We ran PET-OMAD, anharmonic (SCPH), on a structure that the potential relaxed and DFT didn't on RbCd2 (P6_3/mmc) (temperature: 100) and found that its vibrational entropy at 100 K by SCPH in a learned potential is 90.6 J/(mol K) and its temperature from which it is stable by SCPH in a learned potential is 0.0 K.